Computed values

## antiperovskite La3InN (space group Pm-3m)
r²SCAN+rVV10 results
L*: 77
color coordinate a*: 6
b* value: 1
C*ab: 6

## Mn2Co3Si (space group P6_3/mmc), (10-10) surface
r2SCAN meta-GGA results
workfunction: 4.59 eV

## Mn4Co3Rh (space group I4/mmm)
r2SCAN meta-GGA results
spectral position of the reflectivity minimum: 740 nm
reflectivity at the dip: 40 %

## Ta14AuS2 (space group R-3)
r2SCAN meta-GGA results
bulk modulus B0: 214 GPa

## Hg3V2O6 (space group P-1), (1 0 -1) surface
r²SCAN+rVV10 results
surface energy σ: 0.63 J/m²

## Cd3ZnTe4 (space group R3m)
r2SCAN meta-GGA results
lowest zone-center optical phonon frequency (negative if imaginary): 24.77 cm^-1
isotropic average of the lattice thermal conductivity tensor at room temperature: 3.984 W/m·K
lattice thermal conductivity perpendicular to the c axis at room temperature: 4.081 W/m·K
directionally averaged lattice thermal conductivity at room temperature without isotope scattering: 4.046 W/m·K

## a-HfO2, point defect Br_{O}, mean across sites
r2SCAN meta-GGA results
remark: the same calculation in HSE06 failed its lab check; a learned potential made the glass
(0/+) CTL above the VBM: 3.74 eV
(-/0) CTL above the VBM: 3.77 eV
(-/+) CTL above the VBM: 3.76 eV

## KSr4 (space group R-3m)
GGA-PBEsol results
lowest zone-center optical phonon frequency (negative if imaginary): 61.20 cm^-1

## Sr3ScMoO6 (space group R-3c)
r2SCAN meta-GGA results
bulk modulus B0: 114 GPa

## α-KGdW2O8
r2SCAN meta-GGA results
n-type DOS effective mass: 6.4 m_0
Nc at room temperature: 4e+20 per cm³
CB1–CB2 separation within the CBM spin channel: 0.11 eV
effective mass (holes): 6.4 m_0
effective hole mass for density of states calculations: 13 m_0
hole effective density of states (Nv) at room temperature: 1.1e+21 per cm³

## MgXe2 (space group P4/nmm)
r²SCAN+rVV10 results
reflectivity for light of wavelength 450 nm: 45 %
reflectivity for light of wavelength 550 nm: 57 %
reflectivity for light of wavelength 633 nm: 59 %
reflectivity for light of wavelength 650 nm: 59 %

## Sr4Ni3Sb (space group Pmm2)
HSE06 hybrid DFT results
E_f: -0.25 eV per atom